Calculated properties

We ran r2SCAN meta-GGA on intermetallic ScRuSn2 (Pnma, No. 62) and found that its density ρ is 7.64 g/cm³, its decomposition energy ΔEd (compound minus competing phases) is 83 meV/atom, its crystal binding energy relative to isolated atoms is 4.62 eV/atom and its density of states at the Fermi energy is 0.59 per eV per atom.
We ran r2SCAN meta-GGA on ThSiO4 (I41/a) and found that its density ρ is 7.45 g/cm³, its decomposition energy ΔEd (compound minus competing phases) is 44 meV/atom and its crystal binding energy relative to isolated atoms is 7.24 eV/atom. Experimentally, ThSiO4 (thorite, I41/amd) has a density of 6.7 g/cm³.
When HKMnO10P3 (C2/c, No. 15) is calculated with r2SCAN+U, the density ρ is 2.66 g/cm³.
When Bi4ScSi (C2/m, No. 12) is calculated with r2SCAN+rVV10, the density ρ is 8.77 g/cm³, the decomposition energy ΔEd (compound minus competing phases) is 119 meV/atom, the crystal binding energy relative to isolated atoms is 3.38 eV/atom and the density of states at the Fermi energy is 0.43 per eV per atom.